| Formula | Symmetry | Functional | Remark | Result |
|---|---|---|---|---|
| TiGeF6 | Cc | DFT (r2SCAN) | - | unit cell volume 466.9 Å³; number of formula units Z 4 |
| Cu4Cd3GeBi4 | P-43m | DFT (PBEsol) | - | unit cell volume 261.9 Å³; number of formula units Z 1; volume per atom 21.82 Å³ |
| BiAs | C2/m | PET-OMAD-S (machine-learned potential) | - | unit cell volume 218.2 Å³; number of atoms in the cell 8 |
| Pd6AgAuZn4 | I4/mmm | PET-OMat-S (machine-learned potential) | - | unit cell volume 363.7 Å³; number of formula units Z 2 |
| Ca2NiCu3Ga4 | P-4m2 | r2SCAN+rVV10 | - | unit cell volume 168.8 Å³; number of formula units Z 1 |
| ScBiFe2O6 | R3 | RPBE | - | unit cell volume (hexagonal axes) 370.0 Å³; number of atoms in the cell 30 |
| Sc3AlCrN5 | R3m | DFT (r2SCAN) | - | unit cell volume (hexagonal axes, 30 atoms) 305.7 Å³ |
| LaSbS | Pnma | DFT (r2SCAN) | - | unit cell volume (Z = 4) 319.6 Å³; volume per atom 26.63 Å³ |
| Cu8In3Sn | R3m | PET-MAD-S 1.6 (machine-learned potential) | - | unit cell volume (hexagonal axes, Z = 3) 531.6 Å³; volume per atom 14.77 Å³ |
| C15 CaPd2 | Fd-3m | r2SCAN+rVV10 | - | unit cell volume (24 atoms) 447.8 Å³ |
| Mn4NF5 | Cmmm | r2SCAN+U | - | unit cell volume 255.6 Å³; number of atoms in the cell 20 |
| In4GaN5 | P21 | DFT (r2SCAN) | - | unit cell volume 586.0 Å³; number of formula units Z 4 |
| Nb3VO8 | Cm | r2SCAN+U | - | unit cell volume (24 atoms) 319.7 Å³ |
| Fe6Ge2Si | P-62m | DFT (r2SCAN) | - | unit cell volume (9 atoms) 109.4 Å³ |
| MnPd | Pm-3m | DFT-LDA | not the ground state | unit cell volume 27.77 Å³; number of formula units Z 1; volume per atom 13.88 Å³ |
| ZrTiSi2 | P21/m | PET-MAD-S 1.6 (machine-learned potential) | - | unit cell volume 130.6 Å³; number of formula units Z 2 |